r²SCAN predicts that B2 TiCo (Pm-3m) has an unscreened plasma energy of the conduction electrons of 4.73 eV, an energy of the lowest-lying plasmon of 8.72 eV, a solar absorptivity of the opaque material of 49 %, a light transmittance τv of a 10 nm layer of 21 % and an average interband ε₂ between 800 and 2500 nm of 15.